Task: estimate the HSE06 result for orthorhombic K2LiP (Cmcm).
Answer: cell volume 457.0 Å³ and number of atoms in the cell 16

Q: What does r2SCAN+rVV10 give for orthorhombic Rb2CdGeS4 (Pca2_1)?
A: The cell volume is 1761 Å³ and the number of formula units Z is 8.

Q: What does r2SCAN give for orthorhombic Fe5AlSi4 (P2_12_12_1)?
A: The unit cell volume (Z = 4) is 450.0 Å³ and the volume per atom is 11.25 Å³.

Q: What does r2SCAN give for tetragonal MgRu2Al3 (P4/mmm)?
A: The cell volume (6 atoms) is 88.26 Å³.

Q: What does r2SCAN give for rhombohedral Sr6P3N (R-3)?
A: The unit cell volume (hexagonal axes, Z = 6) is 1901 Å³ and the volume per atom is 31.68 Å³.

Task: estimate the r2SCAN result for NaAlMo2O8 (P-3m1).
Answer: unit cell volume 166.7 Å³ and number of atoms in the cell 12

Q: What does MACE-MPA-0+D3(BJ) (machine-learned potential) give for BeZn2O3 (Imm2)?
A: The volume of the conventional unit cell is 121.1 Å³ and the number of atoms in the cell is 12.

Task: estimate the HSE06 result for KLiO (C2/m).
Answer: cell volume V 191.3 Å³ and number of atoms in the cell 12

Q: What does PBEsol+D3 give for tetragonal Cs2MgPbSe4 (I-42m)?
A: The volume of the conventional unit cell is 503.0 Å³ and the number of atoms in the cell is 16.

Q: What does r2SCAN give for tetragonal Pb5Te4I (I4/m)?
A: The unit cell volume (20 atoms) is 720.2 Å³ and the volume per atom is 36.01 Å³.

Q: What does r2SCAN give for orthorhombic ReAlSi (Cmcm)?
A: The cell volume is 161.4 Å³ and the number of atoms in the cell is 12.

Q: What does PBEsol give for YCoGa5 (P4/mmm)?
A: The unit cell volume (7 atoms) is 116.2 Å³ and the volume per atom is 16.59 Å³.